First-principles data

Formula	Symmetry	Case	Theory	Remark	Result
La2CoCu	Amm2	-	r2SCAN meta-GGA	-	DOS at the Fermi level 0.68 per eV per atom
Cs2Li3GaS4	Ibam	-	r2SCAN meta-GGA	-	number of electrons in occupied 5p states per Cs atom 6.0; normalized first moment of the occupied Cs 5p projected density of states about the VBM -7.62 eV; number of electrons in occupied 4s states per Ga atom 0.9; normalized first moment of the occupied Ga 4s projected density of states about the VBM -6.77 eV; number of electrons in occupied 4p states per Ga atom 1.8; number of electrons in occupied 3p states per S atom 5.1
Cs2TcBr5Cl	I4mm	-	r²SCAN+rVV10	-	effective mass of holes in the a–b plane 1.9 m₀; effective hole mass along the crystallographic c axis 5.8 m₀
NaPbB5O9	P21/c	Si dopant on a B site, 4e site at (0.33, 0.11, 0.73), most favorable growth conditions for the defect	r²SCAN with HSE06 band edges	further charges may be stable	defect formation energy at the valence band maximum (q = +1) -2.17 eV
Mg2Cd3ZnTe6	Cm	Li dopant on a Mg site (site 1 of 2), 16.7% Li-doped	HSE06 hybrid DFT	-	computed energy separation between the highest filled and lowest empty states 0.000 eV
ordered Mg0.2Cd0.8S	R3m	-	r²SCAN+rVV10 and r²SCAN	signs depend on the cell's orientation	e15 coefficient 0.19 C/m2; e22 coefficient 0.28 C/m2; e31 coefficient 0.19 C/m2; e33 coefficient -0.40 C/m2
C6H8B2Te4	P-1	at a pressure of 2 GPa	DSH	-	computed E_g 2.3 eV
Fe4Rh2Pd5	C2/m	-	r2SCAN meta-GGA	-	Rh local moment 0.89 μ_B
CaCr2Se4	P2/m	600 K	r2SCAN meta-GGA	-	a-axis lattice thermal conductivity of a single 100 nm grain 2.9 W m-1 K-1; intragranular κ_lat along the b axis (grain size 100 nm) 3.9 W m-1 K-1; single-grain lattice thermal conductivity κ_l (c axis, 100 nm grain) 1.8 W m-1 K-1
CaAgF3	R3c	-	DFT (PBEsol)	without LO-TO splitting	highest optical phonon frequency at Γ 408 1/cm
NaBrF6	R-3	-	r2SCAN meta-GGA	-	number of electrons in occupied 4p states per Br atom 2.1; normalized first moment of the occupied Br 4p projected density of states about the VBM -7.02 eV; number of electrons in occupied 2p states per F atom 5.4; normalized first moment of the occupied F 2p projected density of states about the VBM -2.56 eV
La2AgAs2O	C2/m	uniaxial [001] strain of +1.6%	HSE06 hybrid DFT	-	lattice parameter along the a axis 15.51 Å; cell length b 4.363 Å; lattice parameter c 11.21 Å; volumetric mass density 6.778 g/cm3; average nearest-neighbor distance 2.489 Å; minimum first-shell distance around La 2.376 Å
Mo3N2	R-3c	-	DFT (PBEsol)	-	atomic volume 11 A^3/atom
Ba4Sn3O10	I4/mmm	-	r2SCAN meta-GGA	-	specific heat c_v at 298 K 0.333 kJ/(kg K)
BaPdTe	F-43m	-	rVV10	-	reciprocal of the direction-averaged inverse hole effective mass 0.146 m₀
RbNa2PuBr6	R3	-	r²SCAN+rVV10	-	energy above the convex hull 47 meV/atom; cohesive energy per atom 3.44 eV atom⁻¹; volumetric mass density 4.22 g/cm3; formation enthalpy with spin-orbit coupling -1.858 eV atom⁻¹
ordered Ag2PtIn0.5Al0.5	P-6m2	-	HSE06 hybrid DFT	-	lowest zone-centre optic mode frequency (negative when imaginary) 23.82 1/cm
Ca3Pt8Ag	R3m	-	r2SCAN meta-GGA	-	imaginary dielectric function ε_2 (interband only) at 3 eV 11; imaginary dielectric function ε_2 (interband only) at 5 eV 6.1
CaAcSnN3	Pmmn	-	r2SCAN meta-GGA	-	enthalpy of formation -0.8 eV atom⁻¹
MnBSn	P21/m	-	r2SCAN meta-GGA	-	atomic volume 13 A^3/atom
Hf3Ru2Pd	-	(101) film, about 12 Å thick ({310} on the underlying cubic axes)	HSE12s	-	computed E_g 0.0 eV
film of orthorhombic MoO3(100) on hexagonal InN(10-10)	-	-	r²SCAN+rVV10 with HSE06 band edges	-	valence-band edge of MoO3 above that of InN -2.25 eV; conduction-band edge of MoO3 above that of InN 0.27 eV
Sc2TeO6	P42/mnm	Sc vacancy defect	r²SCAN with HSE06 band edges	further charges may be stable	no. of unpaired e⁻ (charge +3) 0.00; no. of unpaired e⁻ (charge +1) 0.00; no. of unpaired e⁻ (charge -2) 1; no. of unpaired e⁻ (charge -3) 0.00
MnPd6Ge	P4/mmm	-	r2SCAN meta-GGA	-	imaginary dielectric function ε_2 (interband only) at 0.5 eV 68; imaginary dielectric function ε_2 (interband only) at 0.75 eV 52; imaginary dielectric function ε_2 (interband only) at 1 eV 38; imaginary dielectric function ε_2 (interband only) at 1.25 eV 30; imaginary dielectric function ε_2 (interband only) at 1.5 eV 27; imaginary dielectric function ε_2 (interband only) at 2 eV 26
tetragonal Nb5Ge3	-	300 K	r2SCAN meta-GGA	metallic, and in good metals electrons carry most of the heat; the lattice part leaves out scattering by electrons, so may be too high	electronic part of the thermal conductivity at 300 K derived from the electrical resistivity via the W–F law 21 W m-1 K-1; phonon thermal conductivity 12 W m-1 K-1; lattice thermal conductivity κ_pure of isotopically pure material 13 W m-1 K-1; lattice thermal conductivity κ_L for 100 nm grains 7.6 W m-1 K-1; thermal diffusivity due to phonons 5.4 mm²/s; volumetric specific heat at constant volume 2.28 MJ/(m³ K); specific-heat-weighted anharmonic phonon linewidth in percent of frequency 0.31
Ra2AcOsO6	Fm-3m	-	r2SCAN meta-GGA	-	computed E_g^dir 1.16 eV; computed E_gap with SO coupling 0.98 eV
Cs2AcLaSe2S2	P2/m	-	r2SCAN meta-GGA	-	computed E_g 2.7 eV
TiNbFeCo	F-43m	-	r²SCAN + SOC	-	μ_orb of Ti (spins ∥ a) -0.018 μ_B; μ_orb of Nb (spins ∥ a) 0.005 μ_B; μ_orb of Fe (spins ∥ a) 0.020 μ_B; μ_orb of Co (spins ∥ a) 0.049 μ_B
La5Pt4AuAl15	I4mm	-	r2SCAN meta-GGA	-	La 5d partial density of states at the Fermi level per eV per La atom 0.77; La 4f partial density of states at the Fermi level per eV per La atom 0.084; Pt 5d partial density of states at the Fermi level per eV per Pt atom 0.19; Au 5d partial density of states at the Fermi level per eV per Au atom 0.058; Al 3p partial density of states at the Fermi level per eV per Al atom 0.31
ThRhCd2(131) slab	Cmcm	-	r2SCAN meta-GGA	-	γ_surf 1.2 J/m^2
BaMn3Ti18O38	P-1	-	r²SCAN+U shifted to the HSE06 gap	-	computed absorption edge offset above E_g 0.07 eV; lowest photon energy with direct absorption coefficient α_dir ≥ 10 μm⁻¹ 1.50 eV; coefficient of direct absorption for 589 nm light 5.3 per μm; ideal solar conversion efficiency of a 0.5 micron thick PV cell without phonon-assisted absorption 29.9 %
Ba2FeTaO6	Fm-3m	300 K	r²SCAN+U	-	phonon thermal conductivity 7.0 W m-1 K-1; lattice thermal conductivity κ_pure of isotopically pure material 7.1 W m-1 K-1; lattice thermal conductivity κ_L for 100 nm grains 5.1 W m-1 K-1; thermal diffusivity due to phonons 2.8 mm²/s; volumetric specific heat at constant volume 2.55 MJ/(m³ K); specific-heat-weighted anharmonic phonon linewidth in percent of frequency 2.1